Calculated properties

Sc3Zr8 [C2/m] by DFT-r2SCAN => cell volume per atom 23.5 Å³/atom
vertical MgCl2/Bi2Se3 heterostructure of monolayers by r2SCAN+rVV10 with HSE06 band edges => barrier height for electrons going from Bi2Se3 to MgCl2 3.64 eV